formula & symmetry & system & functional & remark & result \\
\hline
LuTaO4 & I41/a & Mg on Lu's site, in the growth that favours it most & r2SCAN with HSE06 band edges & - & charge-state +1 formation energy (E$_F$ at the VB maximum) 1.35 eV; charge-state -1 formation energy (E$_F$ at the VB maximum) 3.37 eV \\
ZrSe$_2$O$_8$ & Pnma & - & r2SCAN shifted to the HSE06 gap & - & photon energy at which the direct absorption coefficient reaches 1 μm⁻¹ 5.62 eV; calculated absorption onset energy minus bandgap 0.74 eV; photon energy at which the direct absorption coefficient reaches 10 μm⁻¹ 6.13 eV; α$_{dir}$(589 nm) 0.00 per μm; theoretical maximum power conversion efficiency of a 0.5 μm thick solar cell from direct absorption 0.0 % \\
C$_4$H$_9$Li$_2$MoNO$_9$ & C2/m & - & r2SCAN+U+rVV10 shifted to the HSE06 gap & - & photon energy at which the direct absorption coefficient reaches 1 μm⁻¹ 5.19 eV; calculated absorption onset energy minus bandgap 0.01 eV; photon energy at which the direct absorption coefficient reaches 10 μm⁻¹ 5.49 eV; α$_{dir}$(589 nm) 0.00 per μm; theoretical maximum power conversion efficiency of a 0.5 μm thick solar cell from direct absorption 0.0 % \\
ZrPtPdZn & F-43m & - & HSE & - & formation energy -0.9 eV/atom \\
La$_3$MgO & Pm-3m & - & vdW-DF3-opt2 & - & average volume per atom 26 Å^3/atom \\
zinc-blende indium(III) arsenide & F-43m & point defect Cu$_\text{i}$, optimal growth conditions for forming the defect & r2SCAN+rVV10 with HSE06 band edges & - & charge-state +1 formation energy (E$_F$ at the VB maximum) 0.63 eV; charge-state 0 formation energy (E$_F$ at the VB maximum) 1.05 eV \\
CoIrMnGe & F-43m & - & GGA-PBEsol & - & N(E) within ~0.2 eV of E$_F$ 0.261 states/eV per atom; Fermi velocity averaged over the Fermi surface 5.828 10⁵ m/s; spin polarisation near the Fermi level 96.93 %; Voigt–Reuss–Hill shear modulus 75.26 GPa; Hill-averaged Young's modulus 204.0 GPa; elastic constant C$_{11}$ 291.4 GPa \\
Sn$_3$PtCa$_2$ & Fmmm & - & r²SCAN & - & plasma frequency 3.07 eV; root mean square (RMS) electron velocity on the Fermi surface 5.20 ×10⁵ m/s; λ × ρ$_0$ 29.0 ×10⁻¹⁶ Ω m²; ω$_p$,min 2.99 eV; max. plasma freq. 3.12 eV; ρλ along the most favorable axis 26.7 ×10⁻¹⁶ Ω m² \\
ordered BeTe$_{0.8}$Se$_{0.2}$ & R3m & temperature: 300 & r2SCAN+rVV10 & - & maximum directional lattice thermal conductivity at room temperature from the Boltzmann transport equation with r2SCAN 52.73 W m⁻¹ K⁻¹; isotopically pure average lattice thermal conductivity at room temperature (r2SCAN, BTE) 69.17 W m⁻¹ K⁻¹; four-phonon contribution to the total scattering rate of heat-carrying phonons at room temperature (BTE, r2SCAN) 8.2 %; phonon mean free path at which the normalized cumulative κ$_L$ reaches 0.5 (BTE with r2SCAN, T = 300 K) 135.7 nm; κ$_L$ along a at room temperature (BTE, r2SCAN) 52.73 W m⁻¹ K⁻¹; phonon thermal conductivity along b at room temperature from r²SCAN Boltzmann transport calculations 52.73 W m⁻¹ K⁻¹ \\
IrCdNaH$_6$ & F-43m & P = 2.5 GPa & LDA & - & minimum optical phonon frequency ω$_{min}$ at the Γ point (imaginary modes negative) 85.80 1/cm \\
Pd$_2$Hf & Cmcm & - & r²SCAN & - & ρλ figure of merit along the worst transport axis 55.2 ×10⁻¹⁶ Ω m² \\
WMgSrBaO$_6$ & F-43m & hole-type charge carriers & HSE06 with spin–orbit coupling & - & absolute Seebeck coefficient S(T = 600 K) at doping level N = 1e+18 cm⁻³ 814 μV/K; absolute Seebeck coefficient S(T = 600 K) at doping level N = 1e+19 cm⁻³ 615 μV/K; absolute Seebeck coefficient S(T = 600 K) at doping level N = 1e+20 cm⁻³ 417 μV/K; absolute Seebeck coefficient S(T = 600 K) at doping level N = 1e+21 cm⁻³ 222 μV/K \\
BeCN2 & I-4m2 & interstitial N & r2SCAN with HSE06 band edges & - & ZPL energy for electron capture by the 0 charge state 3.13 eV; Franck-Condon shift d$_{FC}$ for capture of an electron by a center of charge 0 0.71 eV; average phonon energy for electron capture in charge state 0 129 meV; classical ΔE$_b$ for nonradiative electron capture at charge 0 2.06 eV; luminescence peak if a centre of charge 0 captures an electron radiatively 2.42 eV; 300 K emission peak width (FWHM) for capture of a CBM electron by the 0 charge state 0.72 eV \\
Rh$_2$Ni$_3$ & I4/mmm & - & r²SCAN & - & Im ε$_{inter}$ at ħω = 0.5 eV 80; Im ε$_{inter}$ at ħω = 0.75 eV 63; Im ε$_{inter}$ at ħω = 1 eV 51; Im ε$_{inter}$ at ħω = 1.25 eV 47; Im ε$_{inter}$ at ħω = 1.5 eV 38; Im ε$_{inter}$ at ħω = 2 eV 26 \\
LaCu2Al3 & Cmcm & - & r²SCAN & - & mean La Bader volume 24.3 Å³; mean Cu Bader volume 20.3 Å³; mean Al Bader volume 14.1 Å³ \\
Zn$_2$V$_4$O$_9$ & P1 & - & PBE+U & - & average volume per atom 11 Å^3/atom \\
La$_3$Ge$_6$N$_{11}$ & P4bm & - & r²SCAN & - & hole Fröhlich coupling constant 3.01; binding energy of the hole polaron 171 meV; polaron-renormalised hole mass 4.0 mₑ; mean longitudinal optical phonon energy 55 meV \\
InScTe$_3$ & Cmc2$_1$ & - & r2SCAN and r2SCAN+rVV10 & signs depend on the cell's orientation & purely electronic Pockels coefficient r33 2.29 pm/V; purely electronic Pockels coefficient r51 -2.31 pm/V; purely electronic Pockels coefficient r23 -1.96 pm/V; purely electronic Pockels coefficient r13 -2.57 pm/V; purely electronic Pockels coefficient r42 -1.31 pm/V \\
CrLaSe$_3$ & Pnma & - & r²SCAN & - & square root of the per-axis mean-square displacement (MSD) of La at 0 K 0.037 Å; square root of the per-axis mean-square displacement (MSD) of Cr at 0 K 0.042 Å; square root of the per-axis mean-square displacement (MSD) of Se at 0 K 0.041 Å \\
Sc$_4$BS$_3$ & Cmmm & - & r²SCAN & - & CIELAB lightness L* 65; CIELAB a* 2; CIELAB b* 8; chroma C* 8 \\
Na3Ag3ZnF8 & R-3m & - & r²SCAN & - & energy above the ground-state hull 21 meV per atom; E$_{coh}$ 3.51 eV/atom; mass density 4.82 g/cm3 \\
CaSr$_2$BaCl$_8$ & Pmmm & - & r2SCAN+rVV10 shifted to the HSE06 gap & - & RI (long-wavelength limit) 1.71; high-frequency dielectric constant 2.91; index of refraction n for 589 nm light 1.73; Δn(λ → ∞) 0.002; birefringence Δn at 589 nm 0.002; Abbe coefficient 49 \\
Y$_3$SiC & Pm-3m & - & SevenNet-l3i5 (machine-learned potential) & - & Voigt–Reuss–Hill shear modulus 49.60 GPa; Hill-averaged Young's modulus 124.1 GPa; elastic constant C$_{11}$ 163.3 GPa; elastic constant C$_{12}$ 42.96 GPa; elastic constant C$_{44}$ 43.57 GPa; Hill-averaged Poisson ratio 0.251 \\
Mo$_3$VNb & Cmcm & - & r²SCAN & - & 44 component of the elastic stiffness tensor in Voigt notation 62.4 GPa; 55 component of the elastic stiffness tensor in Voigt notation 138 GPa; 66 component of the elastic stiffness tensor in Voigt notation 65.4 GPa \\